Simulation summary

* rhombohedral ordered Cs0.5Li0.5HgBr3 in R-3: r2SCAN+rVV10 shifted to the HSE06 gap refractive index extrapolated to infinite wavelength 1.89, ε_inf 3.55, n at 589 nm 1.96, optical anisotropy Δn in the long-wavelength limit 0.041, 589 nm birefringence 0.057, Abbe no. 16
* potassium arsenide (10-10) [P63/mmc] deposited on indium monoselenide (0001) [P-6m2]: r2SCAN+rVV10 work per unit area to separate the interface into two free surfaces 0.31 J/m², shortest interatomic distance across the interface 3.24 Å